DFT results

Task: estimate the AMSET (r2SCAN's bands fitted to HSE06's, with spin-orbit coupling) result for GaSbO₄ [I4₁md, no. 109] (temperature: 300, bands: hse06, carriers: electrons, doping: 19).
Answer: Seebeck coefficient with 10¹⁹ electrons per cm³ at 300 K by AMSET -116 μV/K, peak power factor with electrons at 300 K by AMSET 3.8 μW/(cm K²), peak power factor with electrons at 300 K by AMSET along the best axis 4.3 μW/(cm K²), ratio of the best axis's peak power factor with electrons at 300 K by AMSET to the worst axis's at that doping 1.3 and peak figure of merit with electrons at 300 K for an assumed lattice 0.10